Calculated properties

crystal; symmetry; system; functional; result
Sc3In2Se6; C2/m; -; r2SCAN+rVV10; absorptive part ε2 of the interband dielectric function averaged from 800 to 2500 nm 1.9
Ba3ZnO4; R-3c; holes; r2SCAN + SOC; "thermoelectric power (TEP) at 900 K with doping of 1e+18 per cubic centimetre 800 uV/K; thermoelectric power (TEP) at 900 K with doping of 1e+19 per cubic centimetre 602 uV/K; thermoelectric power (TEP) at 900 K with doping of 1e+20 per cubic centimetre 404 uV/K; thermoelectric power (TEP) at 900 K with doping of 1e+21 per cubic centimetre 209 uV/K"
Bi14Mo5O36; C2; Sn on Bi's site, site 4c at 0.24 0.0 0.81, in the growth that favours it most; r2SCAN with HSE06 band edges; "formation energy at the VBM for charge state 0 1.85 eV; formation energy at the VBM for charge state -1 3.49 eV"
Ta5Nb2; P6/mmm; (21-30) surface; r2SCAN; surface energy per unit area 2.47 J m-2